DFT results

1. Sr3Mg2Al4 (C2/m): r²SCAN formation energy -0.17 eV/atom
2. W2Ru7Pt (P3m1): PBEsol formation energy 0.02 eV/atom
3. Cu4Ce2LaSi4 (Immm): r²SCAN formation energy -0.64 eV/atom
4. C15H10BF2N3O2 (P-1): r²SCAN+rVV10 formation energy -0.28 eV/atom
5. scheelite-type MoCaO4 (I4_1/a): HSEsol formation energy -2.60 eV/atom [expt.: formation enthalpy -1546.8 kJ/mol (298 K)]
6. Hg4Cd2Se3Te3 (P3m1): LDA (remark: doubtful: it includes the strain energy of another functional's geometry) formation energy -0.26 eV/atom
7. Au3Zn8 (C2/m): r²SCAN formation energy -0.15 eV/atom
8. Rb2ZnS2 (Ibam): r²SCAN formation energy -1.26 eV/atom
9. Ge3As2Se3 (P2_1): r²SCAN+rVV10 formation energy -0.16 eV/atom
10. CuYSrS2Se (Cmcm): PBEsol formation energy -1.69 eV/atom
11. GaZn4Sr2 (P2_1/m): r²SCAN formation energy -0.28 eV/atom
12. Na3GeSe3 (P21/c): r²SCAN+rVV10 formation energy -1.02 eV/atom
13. ZrHf3O8 (Cc): HSE06 formation energy -3.60 eV/atom
14. NiSe4 (P1): r²SCAN+rVV10 formation energy -0.18 eV/atom
15. Al3PtTa2 (R-3m): HSE06 formation energy -0.72 eV/atom
16. Cs2MgBe2S4 (C2/m): r²SCAN formation energy -1.36 eV/atom
17. Lu3C2 (P-3m1): r²SCAN formation energy -0.56 eV/atom
18. SnTh2K2Te6 (C2/m): r²SCAN+rVV10 formation energy -1.22 eV/atom
19. GaInZnSeS2Te (P1): r²SCAN formation energy -0.73 eV/atom
20. TaAlBa2O6 (Fm-3m): OFR2 formation energy -3.15 eV/atom
21. ScWO4 (P2/c): r²SCAN+U+rVV10 formation energy -2.90 eV/atom
22. Na5SbS4Cl2 (Amm2): r²SCAN+rVV10 formation energy -1.31 eV/atom
23. InLiTe2 (P3m1): PBEsol formation energy -0.48 eV/atom
24. PdNi3TiZr2As4 (Pm): r²SCAN formation energy -0.82 eV/atom
25. NiCoBaAs2 (I-4m2): r²SCAN formation energy -0.71 eV/atom
26. PdRhZr6 (R-3): r²SCAN formation energy -0.31 eV/atom
27. AlZnAsSe (Pmm2): HSE06 formation energy -0.70 eV/atom
28. Ca5Ni (Pnma): r²SCAN formation energy -0.01 eV/atom
29. In2AgNi2 (P-3m1): HSE06 (remark: doubtful: it includes the strain energy of another functional's geometry) formation energy -0.06 eV/atom
30. CoFeTi4 (Cmmm): r²SCAN formation energy -0.18 eV/atom
31. C16H15ClN2O6 (P-1): r²SCAN+rVV10 formation energy -0.28 eV/atom
32. Ca4SrBaSeTe5 (Cm), superlattice with a 1 + 1 repeat: r²SCAN formation energy -2.00 eV/atom